DFT results

According to r²SCAN, tetragonal CInLaY2 (space group P4/mmm, tetragonal) has an electric field gradient V_zz at La of -28.4 ×10²¹ V/m², a La-site field-gradient asymmetry parameter of 0.00, a La quadrupolar coupling constant C_Q (absolute value) of 141 MHz, a frequency of the uppermost La NQR line of 30.3 MHz, an electric field gradient V_zz at Y of -22.3 ×10²¹ V/m² and an Y-site field-gradient asymmetry parameter of 0.05.

At the r²SCAN level, monoclinic Bi2NaNbO6 (space group P21/c, monoclinic) shows an electric field gradient V_zz at Na of 0.61 ×10²¹ V/m², a Na-site field-gradient asymmetry parameter of 0.73, a Na quadrupolar coupling constant C_Q (absolute value) of 1.55 MHz, a frequency of the uppermost Na NQR line of 0.838 MHz, an electric field gradient V_zz at Bi of 19.9 ×10²¹ V/m² and a Bi-site field-gradient asymmetry parameter of 0.36.